DFT results

| crystal | space group | theory | bandgap (r2SCAN, SOC included) [eV] |
|---|---|---|---|
| kröhnkite-type Na<sub>2</sub>Cd(SeO<sub>4</sub>)<sub>2</sub>·2H<sub>2</sub>O | - | r2SCAN + spin-orbit coupling | 3.89 |
| Rb2LiPBr6 | Fm-3m | r2SCAN + spin-orbit coupling | 2.12 |